Computed values

Task: estimate the r2SCAN+rVV10 result for monoclinic Cl<sub>6</sub>GdRh (space group C2).
Answer: electron effective mass parallel to the layers 4.5 m0, electron DOS mass m<sub>de</sub> 4.3 m0, 300 K effective density of conduction-band states N<sub>C</sub> 2.2e+20 per cm³, energy offset of the next same-spin conduction band 0.12 eV, energy separation to the opposite-spin conduction band minimum 0.02 eV and effective mass of holes 3.0 m0

Task: estimate the r2SCAN+rVV10 result for SrAu2SnS4 (space group I222).
Answer: electron effective mass parallel to the layers 0.36 m0, electron DOS mass m<sub>de</sub> 0.41 m0, 300 K effective density of conduction-band states N<sub>C</sub> 6.6e+18 per cm³, energy separation to the next conduction band 1.21 eV, effective mass of holes 0.60 m0 and m<sub>h</sub>* (∥ layers) 0.87 m0

Q: What does r2SCAN+rVV10 give for triclinic C<sub>32</sub>H<sub>28</sub>N<sub>4</sub>NiO<sub>8</sub> (space group P-1)?
A: The electron effective mass parallel to the layers is 2.5 m0, the electron DOS mass m<sub>de</sub> is 4.3 m0, the 300 K effective density of conduction-band states N<sub>C</sub> is 2.2e+20 per cm³, the energy offset of the next same-spin conduction band is 0.45 eV, the energy separation to the opposite-spin conduction band minimum is 0.00 eV and the valence-band density-of-states effective mass is 11 m0.